Simulation summary

| formula | space group | method | result |
|---|---|---|---|
| Pd₂Mo | Immm | DFT-r2SCAN | unit-cell volume (Z = 2) 88.80 Å³; volume per atom 14.80 Å³ |
| Ag₃P₂O₈ | P2₁/c | DFT-r2SCAN | unit-cell volume 341.9 Å³; number of formula units Z 2 |
| zinc-blende BSb | - | PET-OMat-S+D3(BJ) (machine-learned potential) | unit-cell volume 142.4 Å³; number of formula units Z 4 |
| MoLi₃O₃F₃ | R3 | PET-MAD-S 1.6+D3(BJ) (machine-learned potential) | unit-cell volume (hexagonal axes, 30 atoms) 300.1 Å³; volume per atom 10.00 Å³ |
| Be₃MgTe₂Se₂ | Pmn2₁ | DFT-r2SCAN | unit-cell volume (Z = 2) 353.8 Å³; volume per atom 22.11 Å³ |
| BiTl₃Se₄ | I4/mmm | PET-MAD-S 1.6 (machine-learned potential) | unit-cell volume 456.2 Å³; number of atoms in the cell 16 |
| Zr₂GeH | I4/mcm | DFT-r2SCAN | unit-cell volume (Z = 4) 248.2 Å³; volume per atom 15.51 Å³ |
| W₄BS | I4̄m2 | DFT-PBE | unit-cell volume (12 atoms) 172.2 Å³ |
| B3 MgS | - | r2SCAN+D4 | unit-cell volume (8 atoms) 178.9 Å³; volume per atom 22.36 Å³ |
| Sn₅C₃ | R3m | DFT-HSE06 | unit-cell volume (hexagonal axes, 24 atoms) 489.6 Å³ |
| AlGa₂Ni₆ | C2/m | DFT-r2SCAN | unit-cell volume 205.8 Å³; number of formula units Z 2; volume per atom 11.43 Å³ |
| Ag₂Mg₄La₃ | P6̄2m | DFT-r2SCAN | unit-cell volume 245.7 Å³; number of atoms in the cell 9 |
| BH₂ | I4₁ | r2SCAN+rVV10 | unit-cell volume (Z = 8) 170.2 Å³ |
| α-PbO2-type GeO2 | Pbcn | rigid-ion Morse (force field) | unit-cell volume (Z = 4) 112.2 Å³ |
| SnAlRu₃Y | P6₃/mmc | DFT-r2SCAN | unit-cell volume 217.9 Å³; number of atoms in the cell 12; volume per atom 18.16 Å³ |
| VMnP₂ | Pmn2₁ | DFT-PBEsol | unit-cell volume (8 atoms) 96.13 Å³ |
| RbPtO2 | Cmcm | DFT-r2SCAN | unit-cell volume 350.2 Å³; number of formula units Z 4; volume per atom 21.89 Å³ |
| Ti3GeO8 | Cmmm | r2SCANh | unit-cell volume 241.0 Å³; number of atoms in the cell 24 |
| Pd₂CaAs₂ | I4/mmm | DFT-PBE | unit-cell volume (10 atoms) 194.7 Å³ |
| Pd₃Ni₂H | I4/mmm | DFT-r2SCAN | unit-cell volume (Z = 2) 138.2 Å³; volume per atom 11.52 Å³ |
| NbTaNa₂O₆ | Fm3̄m | MACE-MPA-0+D3(BJ) (machine-learned potential) | unit-cell volume 502.7 Å³; number of formula units Z 4 |
| Mn₂SrBaO₅ | Pbam | r2SCAN+U | unit-cell volume 481.7 Å³; number of formula units Z 4 |
| Ga₂Ir₃La | P6/mmm | DFT-r2SCAN | unit-cell volume (Z = 1) 106.0 Å³ |
| MgIr2 | P63/mmc | revTPSS | unit-cell volume 192.4 Å³; number of formula units Z 4 |